First-principles data

r2SCAN predicts that KTl2LuF6 in I4/m, #87 has a valence-band separation E_v1 − E_v2 of 0.03 eV.
r²SCAN+rVV10 predicts that YInSeS in R3m, #160 has a valence-band separation E_v1 − E_v2 of 1.25 eV.